Computed values

[r²SCAN] Ti₅Ta (Amm2): conventional cell volume = 209.7 Å³, number of formula units Z = 2, volume per atom = 17.47 Å³
[r²SCAN] Cu2CdSiS4 (I-42m): unit cell volume = 304.8 Å³, number of atoms in the cell = 16, volume per atom = 19.05 Å³
[r²SCAN] YNiSi₂ (Cmcm): cell volume V (Z = 4) = 258.1 Å³
[r²SCAN] Nd4Sb2O (I4/mmm): unit cell volume = 381.1 Å³, number of atoms in the cell = 14
[HSE06] LaFeIrSi₂ (I-4m2): volume of the conventional unit cell = 168.7 Å³, number of formula units Z = 2
[r²SCAN+rVV10] TaSbO₄ (Pbcn): volume of the conventional unit cell (Z = 4) = 336.0 Å³
[r²SCAN] NaTh₂(AsO₄)₃ (Cc): unit cell volume (72 atoms) = 1035 Å³, volume per atom = 14.38 Å³
[r²SCAN+rVV10] Rb₉Mn₂Se₄Cl₅ (I4/mmm): volume of the conventional unit cell (Z = 2) = 1389 Å³